Simulation summary

Mo2TaO6 [P42nm], transition: Néel; r2SCAN+U fit to orders, Monte Carlo; Néel temperature by the fit to orders: 146 K